Simulation summary

ReB2C [No. 12] by DFT-r2SCAN (remark: the magnetic order is undecided) → magnetic moment 0.14 μB per atom
Ag4CuI4Br [No. 4] by r²SCAN+rVV10 → magnetic moment 0.00 μB per atom
uranium trisilicide (USi3) [No. 221] by DFT-PBE → magnetic moment 0.00 μB per atom
PrMgAl4 [No. 216] by r²SCAN+rVV10 (remark: 4f moments left out) → magnetic moment 0.00 μB per atom
BaSrMnWO6 [No. 216] by r²SCAN+U → magnetic moment 0.00 μB per atom
KNa2B3O6 [No. 5] by DFT-r2SCAN → magnetic moment 0.00 μB per atom
K3Pd4F12 [No. 123] by DFT-r2SCAN → magnetic moment 0.00 μB per atom
La6CdIn [Fm-3m] by DFT-r2SCAN → magnetic moment 0.00 μB per atom
MgRhSb [F-43m] by DFT-r2SCAN → magnetic moment 0.00 μB per atom
Sc2Hf2B5C [No. 164] by DFT-r2SCAN → magnetic moment 0.00 μB per atom
Ti2Ge2SbS [No. 129] by DFT-r2SCAN → magnetic moment 0.00 μB per atom
Sc3CdN [No. 221] by DFT-PBEsol → magnetic moment 0.00 μB per atom